Task: estimate the r2SCAN meta-GGA result for LaMg2Cu9 (P63/mmc).
Answer: energy width ΔE of the hyperbolic window 0.00 eV and avg. Im ε$_{inter}$ for λ from 800 to 2500 nm 59

Q: What does MS-PBEl give for In$_2$Al$_6$N$_4$Sb$_3$As (Cm)?
A: The near-Fermi-level density of states (DOS, window half-width ≈ 0.4 eV) is 0.152 states/eV per atom.

Q: What does r2SCAN meta-GGA give for ordered HgSe$_{0.25}$S$_{0.75}$ (Pmn2$_1$)?
A: The formation energy from the elements is -0.2 eV per atom.

Task: estimate the r²SCAN+rVV10 result for Cd$_2$GeSe$_4$ (I-42m).
Answer: magnetic moment 0.0 μB/atom

Task: estimate the r2SCAN meta-GGA result for ordered La$_2$Mg$_{0.5}$Zn$_{2.5}$ (P4/mmm).
Answer: absorptive part of the interband relative permittivity at 3 eV 7.3 and absorptive part of the interband relative permittivity at 5 eV 6.0

Task: estimate the r2SCAN meta-GGA result for ZrFeGe2 (No. 129).
Answer: shortest Fe–Ge bond length 2.50 Å, minimum Ge–Ge interatomic distance 2.64 Å and shortest Zr–Ge bond length 2.79 Å

Task: estimate the r2SCAN meta-GGA result for CsVP$_2$S$_7$ (C2) (at 300 K).
Answer: a-axis lattice thermal conductivity of a single 100 nm grain 1.0 W/(m K), κ$_L$ along b in a single 100 nm grain 0.61 W/(m K) and single-grain lattice thermal conductivity κ$_l$ (c axis, 100 nm grain) 0.21 W/(m K)

Task: estimate the DFT-LDA result for Ru$_8$Ag (I4/mmm).
Answer: near-Fermi-level density of states (DOS, window half-width ≈ 0.2 eV) 0.896 states/eV per atom

Q: What does r²SCAN with HSE06 band edges give for antisite In on the Ga sublattice in ZnInGaO$_4$ (Cmcm) (in the growth that favours it most)?
A: The defect formation enthalpy with the Fermi energy at midgap is 0.65 eV.

Task: estimate the r2SCAN meta-GGA result for Na$_2$MgF$_4$ (Pbam).
Answer: n(F 2p) per atom summed over filled states 5.8 and DOS-weighted average of E − E$_{VBM}$ over occupied F 2p states -1.03 eV

Q: What does r²SCAN+rVV10 shifted to the HSE06 gap give for C$_{14}$H$_{10}$N$_2$O$_5$Zn (P2/c)?
A: The E$_{onset}$ (direct absorption, α = 1/μm) is 3.01 eV, the calculated blueshift of the absorption onset from the bandgap is 0.14 eV, the E$_{onset}$ (direct absorption, α = 10/μm) is 3.48 eV, the absorption coefficient at 589 nm from direct transitions is 0.00 per μm and the ideal solar cell efficiency for a 0.5 μm thick absorber with direct absorption only is 4.5 %.

Task: estimate the r2SCAN meta-GGA result for ThPb$_3$ (Pm-3m).
Answer: G-modulus 14.6 GPa, elastic modulus (E) 40.7 GPa, ν 0.39, crystallographic density D$_x$ 12.1 g/cm³, hydrostatic bulk modulus 64.0 GPa and A^U 2.9
Measurements on it find a density of 12.31 g/cm³ (L12, X-ray density, X-ray powder diffraction).